PaNiAs (space group P-6m2) by DFT-r2SCAN → Drude plasma frequency 0.49 eV, Fermi velocity v_F (rms) 1.31 ×10⁵ m/s, interconnect figure of merit ρλ 290 ×10⁻¹⁶ Ω m², plasma frequency along the direction where it is lowest 0.45 eV, plasma frequency along the direction where it is highest 0.57 eV, figure of merit ρλ along the optimal transport axis 230 ×10⁻¹⁶ Ω m²
La2Rh3GaGe4 (space group No. 115) by DFT-r2SCAN → Drude plasma frequency 4.19 eV, Fermi velocity v_F (rms) 4.93 ×10⁵ m/s, interconnect figure of merit ρλ 14.6 ×10⁻¹⁶ Ω m², plasma frequency along the direction where it is lowest 2.53 eV, plasma frequency along the direction where it is highest 4.80 eV, figure of merit ρλ along the optimal transport axis 11.5 ×10⁻¹⁶ Ω m²
ScAlGe (space group No. 62) by DFT-r2SCAN → Drude plasma frequency 2.96 eV, Fermi velocity v_F (rms) 4.31 ×10⁵ m/s, interconnect figure of merit ρλ 27.7 ×10⁻¹⁶ Ω m², plasma frequency along the direction where it is lowest 2.31 eV, plasma frequency along the direction where it is highest 3.53 eV, figure of merit ρλ along the optimal transport axis 22.2 ×10⁻¹⁶ Ω m²
Sc3TiNi4 (space group No. 123) by DFT-r2SCAN → Drude plasma frequency 4.74 eV, Fermi velocity v_F (rms) 4.50 ×10⁵ m/s, interconnect figure of merit ρλ 10.3 ×10⁻¹⁶ Ω m², plasma frequency along the direction where it is lowest 2.88 eV, plasma frequency along the direction where it is highest 5.43 eV, figure of merit ρλ along the optimal transport axis 8.06 ×10⁻¹⁶ Ω m²
CaCoPN (space group No. 129) by DFT-r2SCAN → Drude plasma frequency 2.89 eV, Fermi velocity v_F (rms) 4.26 ×10⁵ m/s, interconnect figure of merit ρλ 25.7 ×10⁻¹⁶ Ω m², plasma frequency along the direction where it is lowest 2.46 eV, plasma frequency along the direction where it is highest 3.08 eV, figure of merit ρλ along the optimal transport axis 22.2 ×10⁻¹⁶ Ω m²
La4Bi2Sb (space group No. 122) by r2SCAN+rVV10 → Drude plasma frequency 1.48 eV, Fermi velocity v_F (rms) 1.69 ×10⁵ m/s, interconnect figure of merit ρλ 42.9 ×10⁻¹⁶ Ω m², plasma frequency along the direction where it is lowest 1.45 eV, plasma frequency along the direction where it is highest 1.50 eV, figure of merit ρλ along the optimal transport axis 40.8 ×10⁻¹⁶ Ω m²
Ag8AuTe6 (space group No. 148) by r2SCAN+rVV10 → Drude plasma frequency 2.70 eV, Fermi velocity v_F (rms) 4.27 ×10⁵ m/s, interconnect figure of merit ρλ 30.4 ×10⁻¹⁶ Ω m², plasma frequency along the direction where it is lowest 0.85 eV, plasma frequency along the direction where it is highest 3.25 eV, figure of merit ρλ along the optimal transport axis 21.0 ×10⁻¹⁶ Ω m²
Nb5Mo4Cu (space group No. 123) by DFT-r2SCAN → Drude plasma frequency 5.15 eV, Fermi velocity v_F (rms) 4.69 ×10⁵ m/s, interconnect figure of merit ρλ 10.0 ×10⁻¹⁶ Ω m², plasma frequency along the direction where it is lowest 3.86 eV, plasma frequency along the direction where it is highest 5.69 eV, figure of merit ρλ along the optimal transport axis 8.19 ×10⁻¹⁶ Ω m²
ScZrFe2Si2C (space group Cm) by DFT-r2SCAN → Drude plasma frequency 1.81 eV, Fermi velocity v_F (rms) 2.09 ×10⁵ m/s, interconnect figure of merit ρλ 33.5 ×10⁻¹⁶ Ω m², plasma frequency along the direction where it is lowest 1.43 eV, plasma frequency along the direction where it is highest 2.14 eV, figure of merit ρλ along the optimal transport axis 24.6 ×10⁻¹⁶ Ω m²
TlEuS2 (space group No. 166) by r2SCAN+rVV10 → Drude plasma frequency 1.13 eV, Fermi velocity v_F (rms) 1.37 ×10⁵ m/s, interconnect figure of merit ρλ 56.2 ×10⁻¹⁶ Ω m², plasma frequency along the direction where it is lowest 0.60 eV, plasma frequency along the direction where it is highest 1.32 eV, figure of merit ρλ along the optimal transport axis 41.4 ×10⁻¹⁶ Ω m²
ScNiB4 (space group No. 139) by DFT-r2SCAN → Drude plasma frequency 2.73 eV, Fermi velocity v_F (rms) 3.17 ×10⁵ m/s, interconnect figure of merit ρλ 22.7 ×10⁻¹⁶ Ω m², plasma frequency along the direction where it is lowest 2.67 eV, plasma frequency along the direction where it is highest 2.83 eV, figure of merit ρλ along the optimal transport axis 20.9 ×10⁻¹⁶ Ω m²
Nb4InC2Sb (space group No. 187) by DFT-r2SCAN → Drude plasma frequency 4.02 eV, Fermi velocity v_F (rms) 5.23 ×10⁵ m/s, interconnect figure of merit ρλ 17.1 ×10⁻¹⁶ Ω m², plasma frequency along the direction where it is lowest 2.16 eV, plasma frequency along the direction where it is highest 4.68 eV, figure of merit ρλ along the optimal transport axis 13.4 ×10⁻¹⁶ Ω m²
Sr2PdSi2 (space group No. 12) by DFT-r2SCAN → Drude plasma frequency 2.65 eV, Fermi velocity v_F (rms) 3.42 ×10⁵ m/s, interconnect figure of merit ρλ 27.0 ×10⁻¹⁶ Ω m², plasma frequency along the direction where it is lowest 1.05 eV, plasma frequency along the direction where it is highest 3.26 eV, figure of merit ρλ along the optimal transport axis 18.9 ×10⁻¹⁶ Ω m²
CeIrAl (space group Pnma) by DFT-r2SCAN → Drude plasma frequency 1.68 eV, Fermi velocity v_F (rms) 1.49 ×10⁵ m/s, interconnect figure of merit ρλ 30.6 ×10⁻¹⁶ Ω m², plasma frequency along the direction where it is lowest 1.35 eV, plasma frequency along the direction where it is highest 1.97 eV, figure of merit ρλ along the optimal transport axis 21.0 ×10⁻¹⁶ Ω m²
Y2CuSb4 (space group No. 115) by r2SCAN+rVV10 → Drude plasma frequency 5.21 eV, Fermi velocity v_F (rms) 9.02 ×10⁵ m/s, interconnect figure of merit ρλ 17.7 ×10⁻¹⁶ Ω m², plasma frequency along the direction where it is lowest 2.18 eV, plasma frequency along the direction where it is highest 6.19 eV, figure of merit ρλ along the optimal transport axis 12.9 ×10⁻¹⁶ Ω m²
TiNbAs (space group No. 59) by DFT-r2SCAN → Drude plasma frequency 3.38 eV, Fermi velocity v_F (rms) 3.51 ×10⁵ m/s, interconnect figure of merit ρλ 16.8 ×10⁻¹⁶ Ω m², plasma frequency along the direction where it is lowest 2.67 eV, plasma frequency along the direction where it is highest 3.74 eV, figure of merit ρλ along the optimal transport axis 14.7 ×10⁻¹⁶ Ω m²